Computed values

1. Ba$_{2}$NiAlN$_{3}$ (space group P$\bar{1}$, no. 2): r²SCAN net moment 0.09 μB/formula unit
2. CrAlSe$_{3}$ (space group P2$_{1}$/m, no. 11): rVV10 (remark: other calculations of this phase find no net moment) net moment 3.0 μB/formula unit
3. Ti3Ta13Hg4 (space group Pmm2): PBEsol net moment 0.00 μB/formula unit
4. CoPt$_{6}$Ni$_{5}$ (space group Cmmm, no. 65): PBEsol net moment 7.39 μB/formula unit